| compound | space group | method | number of 2p electrons per nitrogen atom in filled states | occupied N 2p band center relative to the valence band maximum [eV] |
|---|---|---|---|---|
| C<sub>3</sub>H<sub>5</sub>NO | P2<sub>1</sub>/c, #14 | r²SCAN+rVV10 | 4.1 | -4.59 |